rhombohedral cadmium titanium oxide CdTiO3 (space group R3c) by r²SCAN -> unit cell volume (hexagonal axes) 340.4 Å³, number of atoms in the cell 30
monoclinic Sn5GeS2Se2Te2 (space group Cm) by MACE-MPA-0 (machine-learned potential) -> unit cell volume 677.3 Å³, number of formula units Z 2
cubic Cu-Ni-Al compound Cu5NiAl2 (space group Pn-3m) by r²SCAN -> unit cell volume 189.8 Å³, number of formula units Z 2
trigonal ZrSiCSn (space group P3m1) by GGA-PBEsol -> volume of the unit cell (12 atoms) 215.5 Å³
fcc Ti by SCAN -> unit cell volume (4 atoms) 68.66 Å³
cubic barium gold antimonide BaAu4Sb (space group F-43m) by GGA-PBEsol -> unit cell volume (Z = 4) 523.6 Å³
cubic lithium magnesium germanide LiMg2Ge (space group Fm-3m) by GGA-PBE -> unit cell volume 306.2 Å³, number of atoms in the cell 16
hexagonal strontium platinum gold carbide Sr2PtAuC8 (space group P-6m2) by r²SCAN -> cell volume 183.2 Å³, number of atoms in the cell 12
trigonal In4N2PSb (space group P3m1) by r²SCAN -> cell volume 176.5 Å³, number of formula units Z 1, volume per atom 22.06 Å³
monoclinic Y-Cu-Be-Al compound Y2Cu5Be2Al3 (space group C2/m) by HSEsol -> cell volume (24 atoms) 352.3 Å³, volume per atom 14.68 Å³
B12Se6S12 (space group R-3) by r²SCAN+rVV10 -> unit cell volume (hexagonal axes) 1694 Å³, number of formula units Z 3
3R-WSe2 by r²SCAN+D4 -> volume of the unit cell (hexagonal axes, 9 atoms) 187.9 Å³
MoVS2Te2 (space group P3m1) by PBE+D3(BJ) -> conventional cell volume 122.4 Å³, number of atoms in the cell 6
tetragonal cesium rubidium barium phosphide CsRbBa2P2 (space group P-4m2) by PET-OMat-S (machine-learned potential) -> unit cell volume 247.8 Å³, number of formula units Z 1, volume per atom 41.30 Å³
tetragonal Ta-Co-Rh compound Ta2Co5Rh (space group P4/mmm) by r²SCAN -> unit cell volume (8 atoms) 99.04 Å³
trigonal Co-Ag compound Co2Ag (space group P-3m1) by EAM (force field) -> unit cell volume 40.06 Å³, number of formula units Z 1